Task: estimate the r2SCAN result for Fe2VSi [Fm-3m].
Answer: bulk modulus 209 GPa

Q: What does r2SCAN give for Ca3Cu4Zn4 [No. 71]?
A: The volume is 19.1 Å³ per atom.

Q: What does GW (G0W0@r²SCAN) give for SrTeO3 [No. 14]?
A: The calculated band gap is 5.99 eV.

Task: estimate the r²SCAN+rVV10 result for a Ni2B(101) (I4/mcm)/BaMgF4(010) (Cmc2_1) junction (remark: this method failed a lab check: work of separation).
Answer: work of separation 0.60 J/m²

Q: What does r2SCAN give for the B interstitial (B_i) in Sr2Fe2OSe2F2 [No. 139]?
A: The binding energy of one added B atom is -2.24 eV, the volume that one added B atom takes up is 21.2 Å³ and the change of the cell's net moment with one B atom added is 3 μB.

Q: What does LAK give for Ti2Pd2SiGe [Pmc21] (4 + 4 superlattice) (remark: doubtful: it includes the strain energy of another functional's geometry)?
A: The formation energy is -0.66 eV per atom.

Task: estimate the r2SCAN result for Ac2H4Se [No. 166].
Answer: electron density of states mass 5.3 m_e, effective density of conduction states at 300 K 3e+20 per cm³, distance to the next conduction band 0.27 eV, hole mass 0.71 m_e, hole density of states mass 0.97 m_e and effective density of valence states at 300 K 2.4e+19 per cm³

Task: estimate the r2SCAN result for Ti2Ni2InBi [No. 122].
Answer: field gradient Vzz (Bi) 6.04 ×10²¹ V/m², field gradient's asymmetry (Bi) 0.00, quadrupole coupling size (Bi) 61.6 MHz and highest NQR line (Bi) 10.3 MHz

Task: estimate the r2SCAN result for alpha-AgVO3.
Answer: bulk over shear modulus 4.25, longitudinal sound speed 3.39 km/s, transverse sound speed 1.43 km/s, mean sound speed 1.62 km/s, Debye temperature 198 K and minimum lattice thermal conductivity 0.59 W/(m K)

Task: estimate the PET-OMat-S (machine-learned potential) result for KAg3TiSe4 [P-43m].
Answer: lowest optical phonon at the zone centre (negative if imaginary) 35.51 cm⁻¹

Task: estimate the r²SCAN+rVV10 with HSE06 band edges result for the HfO2(110) (Fm-3m)/Sr3GeO(100) (Pnma) heterointerface.
Answer: valence offset (film less substrate) -4.45 eV and conduction offset (film less substrate) 0.328 eV

Q: What does r2SCAN give for Th2CF2 [No. 164]?
A: The nearest neighbours (Th–F) is 2.56 Å and the nearest neighbours (Th–C) is 2.60 Å.

Q: What does r2SCAN give for Y4Hf3O12 [P-1]?
A: The calculated least direct gap is 5.20 eV.

Task: estimate the r²SCAN shifted to the HSE06 gap result for CsAlF4 [No. 189].
Answer: refractive index at 589 nm (across c) 1.45 and refractive index at 589 nm (along c) 1.46

Task: estimate the r2SCAN result for Cu6OF11 [No. 1].
Answer: electron mass (at 6° from a) 4.5 m_e, electron mass (at 20° from [1−1−1]) 8.6 m_e and electron mass (at 15° from the normal to the ac plane) 22 m_e

Q: What does the study of adsorption in HSE06 (starting from r²SCAN+rVV10's structures) give for the (10-4) surface of Zn3Te4 [C2/c] (slab: large)?
A: The adsorption energy of CO by HSE06 is -0.23 eV.

Task: estimate the r²SCAN+rVV10 result for the (110) face of tetragonal Zn2TiO4.
Answer: surface energy 1.28 J/m²

Q: What does r²SCAN+U and HSE06 give for ZnMnSnF6 [No. 163]?
A: The electronic permittivity is 2.68, the ionic permittivity is 27.8, the refractive index is 1.64, the birefringence is 0.004, the reflectance below the gap is 0.058 and the electronic polarisability is 11.2 Å³ per formula unit.

Q: What does r²SCAN+U give for LaCrO4 [No. 141]?
A: The Neel temperature is 22 K, the mean field temperature is 32 K, the Curie Weiss temperature is -39 K, the magnon bandwidth is 16 meV and the fastest magnon speed is 6.7 km/s.

Task: estimate the r²SCAN+rVV10 result for glassy Si0.51B0.31Al0.18O1.755 (remark: a learned potential made the glass).
Answer: density 2.158 g/cm³, Young's modulus 52.179 GPa, mean coordination of the cations 3.709, mean bond length 1.583 Å and formation energy -2.852 eV/atom

Q: What does r2SCAN give for NaPrP2S6 [No. 14]?
A: The electrons per atom (filled shells, Pr 5d) is 1.7, the electrons per atom (filled shells, P 3p) is 2.9, the electrons per atom (filled shells, S 3p) is 4.6 and the band centre from the valence band top (filled shells, S 3p) is -2.05 eV.

Task: estimate the HSE06 result for FeAsS [No. 14].
Answer: calculated band gap 1.28 eV
Experimentally, it has a band gap of 0.78 eV.

Q: What does r2SCAN give for Ca5Ga3 [No. 140]?
A: The log moment slope with log volume is 0.66 and the hydrostatic bulk modulus is 32.9 GPa.

Q: What does r2SCAN give for orthorhombic SmF3 (absolute temperature 300 K)?
A: The lattice thermal conductivity is 4.5 W/(m K), the isotopically pure lattice thermal conductivity is 4.6 W/(m K), the lattice thermal conductivity in 100 nm grains is 3.4 W/(m K), the lattice thermal diffusivity is 1.6 mm²/s, the isochoric heat capacity is 2.81 MJ/(m³ K) and the heat capacity weighted anharmonic linewidth percent of frequency is 2.6.